Computed values

According to r2SCAN, cubic K2SiF6 [Fm-3m] has a density of 2.82 g/cm³, an energy above competing phases of -73 meV/atom and a cohesive energy of 4.71 eV/atom. When it is measured, the density is 2.668 g/cm³ (hieratite, observed).

At the DD-PBE0 level, CsKRb2Li4Te4 [I4mm] (+1.5% biaxial strain in the (001) plane, other dimensions held) shows a calculated smallest direct gap of 3.655 eV.

At the r2SCAN+U level, Ag2Co3(P2O7)2 [P-1] shows a magnetic moment of 0.0 μB per atom.

At the PBEsol level, NbMoCdC [P-3m1] shows a formation energy of -0.2 eV per atom.

At the r2SCAN, intrinsic part, bands filled at 300 K level, Sc4TaN5 [P6_3/mmc] shows a spin Hall conductivity in r2SCAN of -4 ħ/e S/cm and a spin Hall conductivity in r2SCAN with the spin along its own flow of 9 ħ/e S/cm.

At the HSE06 + SOC level, AlxGa1−xAs (x = 0.6875)/Al0.5Ga0.5As0.8125P0.1875, coherently strained to (001)-oriented GaAs shows an electron barrier from the first layer into the second of -0.002 eV, a hole barrier from the first layer into the second of -0.040 eV, a calculated first layer's gap of 1.954 eV and a calculated second layer's gap of 1.911 eV.

According to r2SCAN, Ge7Si9 [Pm] has an electron mass (at 5° from a) of 0.25 m_e, an electron mass (along b) of 0.31 m_e and an electron mass (at 5° from the normal to the ab plane) of 0.39 m_e.

At the r2SCAN+rVV10 with HSE06 band edges level, cubic MgS(100) on a columbite CaNb2O6(010) substrate shows a valence offset (film less substrate) of 2.40 eV and a conduction offset (film less substrate) of 0.95 eV.

According to r2SCAN, CaBiO3 [R-3] has a bulk over shear modulus of 2.27, a longitudinal sound speed of 4.95 km/s, a transverse sound speed of 2.61 km/s, a mean sound speed of 2.92 km/s, a Debye temperature of 351 K and a minimum lattice thermal conductivity of 0.93 W/(m K).

According to r2SCAN+rVV10, MgSnAsP [Cc] has a highest phonon frequency of 375 cm-1, a highest longitudinal phonon frequency at gamma of 375 cm-1, a mean phonon frequency of 204 cm-1, a Debye temperature of the mean phonon frequency of 391 K, a widest phonon gap of 31 cm-1 and a zero point energy of 37.9 meV/atom.

At the HSE06 level, AgCdInSe3 [I-42d] shows a calculated band gap of 1.1 eV.

At the r2SCAN level, LiCe3S6 [Cmc2_1] shows a field gradient Vzz (Li) of -0.052 ×10²¹ V/m², a field gradient's asymmetry (Li) of 0.07, a quadrupole coupling size (Li) of 0.050 MHz and a highest NQR line (Li) of 0.025 MHz.

At the r2SCAN+rVV10 level, C22H15ClN2 [P-1] shows an electrons per atom (filled shells, Cl 3p) of 5.1 and a band centre from the valence band top (filled shells, Cl 3p) of -3.76 eV.

At the r2SCAN shifted to the HSE06 gap level, Lu2Ge2O7 [P-1] shows a refractive index at long wavelengths of 1.87, an electronic permittivity of 3.48, a refractive index at 589 nm of 1.89, a birefringence at long wavelengths of 0.053, a birefringence at 589 nm of 0.055 and a Abbe number of 53.

According to r2SCAN, HfSb [P213] has a mean Bader basin volume (Hf) of 16.5 Å³ and a mean Bader basin volume (Sb) of 27.7 Å³.

At the r2SCAN+rVV10 level, a tetragonal WSi2(001)/cubic MnO(100) stack shows a shortest distance across of 1.81 Å and an interface dipole of 2.81 eV.